First-principles data

Within r2SCAN with independent particles and HSE06's gap, at long wavelengths, RbSc2TaO6 in R-3 (gap: HSE06, wavelength: 589, thickness: 500) is found to have a long-wave refractive index by independent particles of 1.77 and a long-wave birefringence by independent particles of 0.165.
Within r2SCAN+U with independent particles and r2SCAN+U's gap, at long wavelengths, Sr3AgCu2O6 in Cmcm (gap: own, wavelength: 589, thickness: 50) is found to have a long-wave refractive index by independent particles of 2.71 and a long-wave birefringence by independent particles of 1.637.
Zn3Ta2O8 in C2/c (gap: G0W0, wavelength: 589, thickness: 500) was studied in r2SCAN with independent particles and G0W0's gap, at long wavelengths, where its long-wave refractive index by independent particles equals 1.95 and its long-wave birefringence by independent particles equals 0.025.